First-principles data

In experiments on ZrAl3 (I4/mmm), the melting point is 1580 °C. We ran PET-MAD corrected by r²SCAN, by thermodynamic integration on D023 ZrAl3 (space group I4/mmm) and found that its m.p. calculated with a potential corrected by density functional theory is 1952 K, its heat of fusion by a potential corrected by DFT is 130.4 kJ/mol and its volume change on fusion from a machine-learning potential with DFT corrections is 9.4 %.
We ran PET-OMat corrected by r²SCAN, by thermodynamic integration on lithium terbium arsenide (Li₃TbAs₂) (space group P-3m1) and found that its m.p. calculated with a potential corrected by density functional theory is 1673 K, its heat of fusion by a potential corrected by DFT is 106.2 kJ/mol and its volume change on fusion from a machine-learning potential with DFT corrections is 14.3 %.
When cerium titanium germanide (CeTiGe) (space group I4/mmm) is calculated with PET-OMat corrected by r²SCAN, by thermodynamic integration, the m.p. calculated with a potential corrected by density functional theory is 1690 K, the heat of fusion by a potential corrected by DFT is 75.0 kJ/mol and the volume change on fusion from a machine-learning potential with DFT corrections is -1.4 %.
When intermetallic V₆MoTc₂ (space group P-3m1) is calculated with PET-OMat corrected by r²SCAN, by thermodynamic integration, the m.p. calculated with a potential corrected by density functional theory is 1922 K, the heat of fusion by a potential corrected by DFT is 355.5 kJ/mol and the volume change on fusion from a machine-learning potential with DFT corrections is 4.8 %.